r2SCAN meta-GGA gives GaZnLa3Se7 in P6_3, no. 173 a r²SCAN energy gap without spin-orbit interaction of 2.04 eV. DFT (PBEsol) predicts that germanium replacing iron in awaruite (FeNi3) (1 in every 8 substituted) has a DOS within ~0.4 eV of EF of 0.864 states/eV per atom, a spin polarization near EF of -54.03 %, a net spin magnetization integrated over the cell of 33.4 Bohr magnetons and a largest local spin magnetic moment μ_spin of 2.879 Bohr magnetons. HSE06 + spin-orbit coupling predicts that electrons in cubic Sc2O3 in Ia-3 has a Seebeck coefficient (1e+18 cm⁻³ doping, 300 K) of -501 μV K⁻¹, a Seebeck coefficient (1e+19 cm⁻³ doping, 300 K) of -306 μV K⁻¹, a Seebeck coefficient (1e+20 cm⁻³ doping, 300 K) of -129 μV K⁻¹ and a Seebeck coefficient (1e+21 cm⁻³ doping, 300 K) of -37 μV K⁻¹. HSE06 hybrid DFT predicts that PbNbMg2 in C2/m, no. 12 has a theoretical E_gap of 0.00 eV. HSE06 hybrid DFT gives the cadmium–magnesium complex (Cd_In–Mg_In) in cubic InP in F-43m, no. 216 (remark: the host may rearrange around Cd_In–Mg_In(0)) a (0/-) level relative to the valence band maximum of 0.11 eV and a (0/-) level's depth below the conduction band minimum of 1.24 eV. r2SCAN+rVV10 shifted to the HSE06 gap predicts that AgPuTeSe in C2/m has a static index of refraction (electronic only) of 2.86, an electronic part of the relative permittivity (εel) of 8.21, a n at 589 nm of 3.32, an optical anisotropy Δn in the long-wavelength limit of 0.111, a birefringence at 589 nm of 0.338 and an energy at which direct absorption first reaches 1 per micrometre of 2.02 eV. DFT (PBEsol) gives ZrTi5AlP2 in Amm2 a DOS within ~0.2 eV of EF of 0.494 states/eV per atom. r2SCAN meta-GGA predicts that GdRu2 in P63/mmc has an average Bader charge of Gd of 1.43 e and an average Bader charge of Ru of -0.72 e. DFT (PBEsol) predicts that CdCo2P2 in I4/mmm (+1.5% biaxial strain in the (100) plane) has a DOS within ~0.2 eV of EF of 0.615 states/eV per atom, an E_strain of 4.640 meV/atom and an avg. in-plane stress (+ = tension) of 3.714 GPa. PET-OMat-S (machine-learned potential) gives BaCaBeSb2 in Cmc21 (+0.8% biaxial strain in the (100) plane) a softest optical mode frequency at q = 0 (negative if unstable) of 51.39 cm-1. r2SCAN+rVV10 gives La8As3Te4S in R-3m, no. 166 an elastic constant C11 of 113 GPa, an elastic constant C12 of 33.7 GPa, an elastic constant C13 of 51.8 GPa, an elastic constant C33 of 97.9 GPa, an elastic constant C44 of 55.2 GPa and an elastic constant C14 of -23.8 GPa. r2SCAN meta-GGA predicts that BiF4 in I4_1/amd, no. 141 has a real part of the dielectric function at 633 nm of 2.0 and an imaginary permittivity ε″ at 633 nm of 0.03. r2SCAN meta-GGA predicts that VTiH3 in R3m, no. 160 has a current spin polarisation (positive for majority spin) of 0.00 %, a minimum plasma frequency over all directions of 1.64 eV, a ħω_p (largest principal component) of 2.32 eV, a ρλ of 29.5 10⁻¹⁶ Ω m², a resistivity times electron mean free path along the axis where the product is smallest of 25.3 10⁻¹⁶ Ω m² and a highest ρλ among the transport axes of 44.2 10⁻¹⁶ Ω m². r2SCAN meta-GGA predicts that NiZrBC in P4/nmm, no. 129 has a modulus of rigidity of 121 GPa, an E of 309 GPa, a Poisson's ratio σ of 0.27, a density of 6.73 g/cm³, a bulk modulus −V(∂P/∂V) of 227 GPa and an elastic anisotropy (universal index) of 0.31. r2SCAN meta-GGA predicts that Pt8RuV2 in C2/m, no. 12 has a saturation magnetic polarisation Js of 0.032 T and a spin polarization P at the Fermi energy of 38 %. r2SCAN meta-GGA predicts that La2Pd3Ag6 in P-62m has an unscreened plasma energy of the conduction electrons of 3.57 eV, a minimum unscreened plasma energy over polarizations of 3.34 eV, a lowest bulk plasmon energy of 8.80 eV, a plasmonic FOM (−Re ε/Im ε) at 633 nm of 0.32, a solar energy absorption of an opaque layer of 41 % and a daylight transmittance of a 10 nm film of 36 %. r2SCAN meta-GGA gives FeMnBaP2 in I-4m2, no. 119 a local magnetic moment on Mn of 3.45 Bohr magnetons, a local magnetic moment on Fe of -2.62 Bohr magnetons and a local magnetic moment on P of -0.04 Bohr magnetons. r2SCAN meta-GGA predicts that Al2Cu5V in P4/mmm, no. 123 has a ΔHf of -0.15 eV/atom. r2SCAN+U+rVV10 predicts that MnGe3I8 in R-3m, no. 166 has an electron density-of-states effective mass of 0.53 m0, a conduction-band effective DOS at 300 K of 9.8e+18 cm⁻³, an energy distance to the next-lowest conduction band with the same spin orientation of 0.03 eV, a hole effective mass mh* of 1.7 m0, a valence band DOS mass of 8.3 m0 and a 300 K effective density of valence-band states NV of 6e+20 cm⁻³. r2SCAN meta-GGA gives Sn8RhCa2 in P4/mmm, no. 123 a DOS at EF with SOC of 0.26 per eV per atom. mBEEF predicts that Ru3Te2 in R32, no. 155 has a ΔHf of 0.26 eV/atom. r2SCAN+U predicts that TiCr2NiO6 in R3, no. 146 (at a temperature of 600 K) has a lattice thermal conductivity of 8.8 W/m·K, a κL (isotopically pure) of 8.8 W/m·K, a phonon thermal conductivity κph in grains of size 100 nm of 6.0 W/m·K, a lattice thermal diffusivity of 2.3 mm²/s, a CV/V of 3.83 MJ/(m³ K) and a Cv-weighted anharmonic phonon linewidth as % of frequency of 2.3. r2SCAN meta-GGA predicts that MgCdS2 in P-4m2 (at 300 K) has a 100 × F_cubic/F_harmonic at classical thermal displacements of 21, a 4ph percentage of the scattering rate of heat-carrying modes of 14 and a percentage of κ_lat carried by phonon coherences of 1. r2SCAN+rVV10 predicts that Ba8PdO2 in C2/m has an elastic constant C11 of 15.4 GPa, an elastic constant C12 of 9.9 GPa, an elastic constant C13 of 5.7 GPa, an elastic constant C22 of 12.7 GPa, an elastic constant C23 of 6.6 GPa and an elastic constant C33 of 20.2 GPa.